Calculated properties

| Crystal | Space group | Method | Result |
|---|---|---|---|
| PdAsSe | No. 14 | r2SCAN meta-GGA | electric field gradient (EFG) Vzz at arsenic nuclei 15.1 ×10²¹ V/m²; asymmetry parameter of the electric field gradient at As 0.22; magnitude of CQ(As) 114 MHz; highest ν_NQR(As) 57.4 MHz; electric field gradient (EFG) Vzz at selenium nuclei 15.4 ×10²¹ V/m²; asymmetry parameter of the electric field gradient at Se 0.48 |
| indium hafnium fluoride (InHfF5) | No. 14 | r2SCAN meta-GGA | electric field gradient (EFG) Vzz at indium nuclei -1.94 ×10²¹ V/m²; asymmetry parameter of the electric field gradient at In 0.51; magnitude of CQ(In) 36.2 MHz; highest ν_NQR(In) 5.90 MHz; electric field gradient (EFG) Vzz at hafnium nuclei -15.3 ×10²¹ V/m²; asymmetry parameter of the electric field gradient at Hf 0.33 |
| C5H3BrN2S | P21/c | r²SCAN+rVV10 | electric field gradient (EFG) Vzz at sulfur nuclei 19.0 ×10²¹ V/m²; asymmetry parameter of the electric field gradient at S 0.90; magnitude of CQ(S) 31.8 MHz; highest ν_NQR(S) 17.9 MHz; electric field gradient (EFG) Vzz at bromine nuclei 79.2 ×10²¹ V/m²; asymmetry parameter of the electric field gradient at Br 0.02 |
| Mg5PdSn intermetallic | No. 123 | r2SCAN meta-GGA | electric field gradient (EFG) Vzz at palladium nuclei -4.45 ×10²¹ V/m²; asymmetry parameter of the electric field gradient at Pd 0.00; magnitude of CQ(Pd) 71.1 MHz; highest ν_NQR(Pd) 21.3 MHz; electric field gradient (EFG) Vzz at tin nuclei 12.4 ×10²¹ V/m²; asymmetry parameter of the electric field gradient at Sn 0.00 |
| Sr2Ni3CuSn4 intermetallic | No. 115 | r2SCAN meta-GGA | electric field gradient (EFG) Vzz at strontium nuclei 1.67 ×10²¹ V/m²; asymmetry parameter of the electric field gradient at Sr 0.35; magnitude of CQ(Sr) 12.3 MHz; highest ν_NQR(Sr) 2.03 MHz; electric field gradient (EFG) Vzz at copper nuclei 1.13 ×10²¹ V/m²; asymmetry parameter of the electric field gradient at Cu 0.00 |
| FeAu3 intermetallic | No. 123 | r2SCAN meta-GGA | electric field gradient (EFG) Vzz at iron nuclei 6.89 ×10²¹ V/m²; asymmetry parameter of the electric field gradient at Fe 0.01 |
| francium platinum phosphide (FrPtP) | No. 14 | r²SCAN+rVV10 | electric field gradient (EFG) Vzz at francium nuclei -17.5 ×10²¹ V/m²; asymmetry parameter of the electric field gradient at Fr 0.91; electric field gradient (EFG) Vzz at phosphorus nuclei -4.89 ×10²¹ V/m²; asymmetry parameter of the electric field gradient at P 0.25 |
| yttrium tin germanide (Y5SnGe2) | No. 140 | r2SCAN meta-GGA | electric field gradient (EFG) Vzz at tin nuclei -0.91 ×10²¹ V/m²; asymmetry parameter of the electric field gradient at Sn 0.00; electric field gradient (EFG) Vzz at germanium nuclei -3.34 ×10²¹ V/m²; asymmetry parameter of the electric field gradient at Ge 0.82; magnitude of CQ(Ge) 15.8 MHz; highest ν_NQR(Ge) 2.49 MHz |